Computed values

We ran SCAN on isoferroplatinum (Pt3Fe) (remark: not the ground state) and found that its net magnetic moment is 4.67 μB per formula unit.

We ran r2SCAN+U+rVV10 on RbHgFe2Br8 (rubidium mercury iron bromide) (P-1, triclinic) and found that its net magnetic moment is 0.00 μB per formula unit.

When Ti6Ni5Cu (P-1) is calculated with r²SCAN, the net magnetic moment is 0.00 μB per formula unit.

When AgZn2GaS4 (silver zinc gallium sulfide) (I-42m, tetragonal) is calculated with r2SCANh, the net magnetic moment is 0.00 μB per formula unit.